Simulation summary

tetragonal HfPd5Te2 in I4/mmm, #139 / r²SCAN / cell volume V 325.1 Å³ / number of atoms in the cell 16
Tb3H5Se2 in P63/mmc / r²SCAN / cell volume V (20 atoms) 278.2 Å³
tetragonal TlSb4F13 in I-4, #82 / r²SCAN+rVV10 / cell volume V 572.8 Å³ / number of atoms in the cell 36
CdRhCl6 in R-3 / PBEsol / cell volume V (hexagonal axes) 521.6 Å³ / number of atoms in the cell 24